When AgMnTe2 (space group Cm) is calculated with r²SCAN, the cell volume V (8 atoms) is 216.7 Å³.
We ran SevenNet-l3i5 (machine-learned potential) on ordered Mg0.5Zn0.5O (space group P4/mmm) and found that its volume of the conventional unit cell (4 atoms) is 39.78 Å³.
We ran GGA-PBE on CdMnSeTe (space group I-4m2) (remark: not the ground state) and found that its cell volume V is 982.6 Å³ and its number of atoms in the cell is 32.
When Rb2AgCuTe2 (space group P-6m2) is calculated with r²SCAN, the volume of the conventional unit cell (Z = 1) is 198.0 Å³.
When B2 InLa is calculated with HISS, the cell volume V (2 atoms) is 61.75 Å³ and the volume per atom is 30.88 Å³.
We ran PET-MAD-S 1.6 (machine-learned potential) on CuBiOTe (space group P4/nmm) and found that its unit cell volume is 157.1 Å³ and its number of atoms in the cell is 8.
When CsRbSnI6 (space group I-4m2) is calculated with GGA-PBEsol (remark: doubtful: the cell may not be fully relaxed), the unit cell volume is 760.6 Å³, the number of formula units Z is 2 and the volume per atom is 42.25 Å³.
When Ca3(BO3)As (space group P63/mmc) is calculated with r²SCAN, the cell volume V is 269.9 Å³ and the number of formula units Z is 2.